* (011) Co3Ga4Ge2Ni2 surface (space group #71), slab: large: learned potential, on a structure that it relaxed and DFT didn't ML-potential ΔE_ads(COOH) on the ML-relaxed, not DFT-relaxed, structure -0.56 eV, ML-potential ΔE_ads(HCOO) on the ML-relaxed, not DFT-relaxed, structure -0.96 eV, ΔE_ads(COOH) − ΔE_ads(HCOO) predicted by a machine-learning force field (MLFF) on a structure relaxed by the MLFF rather than DFT 0.40 eV